Calculated properties

formula, functional, remark, Allen-Feldman thermal conductivity at 300 K [W/(m K)], thermal diffusivity at 300 K [mm²/s]
"a-Ge–Sb–Se (26 at.% Ge, 30 at.% Sb and 44 at.% Se)", r2SCAN+rVV10, a learned potential made the glass; this method failed its lab check; its conductivities tend to be low, 0.165, 0.120